Computed values

DFT (LDA) gives Pd2Pt4Ge3 in Amm2, #38 a unit cell volume of 264.5 Å³, a number of formula units Z of 2 and a volume per atom of 14.69 Å³.
DFT-PBEsol predicts that Sc2GaAl3N6 in Cm, #8 has a volume of the unit cell of 284.3 Å³, a number of formula units Z of 2 and a volume per atom of 11.84 Å³.